Nb6MoFe [I4/mmm]
functional: r²SCAN
remark: metallic, and in good metals electrons carry most of the heat
ratio of bulk to shear moduli (K/G): 3.08
longitudinal speed of sound: 5.51 km/s
shear-wave speed cs: 2.62 km/s
Debye velocity: 2.95 km/s
θD: 342 K
minimum lattice contribution to the thermal conductivity: 0.91 W/mK